| Crystal | Symmetry | Theory | Slope of ω(P) for the highest-energy phonon [cm-1/GPa] | −d ln ω_max/d ln V | Minimum mode Grüneisen parameter for frequencies at or above 50 cm-1 | Volumetric elastic modulus [GPa] |
|---|---|---|---|---|---|---|
| AlGa7O12 | P-1 | r2SCAN | 4.8 | 1.14 | -0.8 | 184 |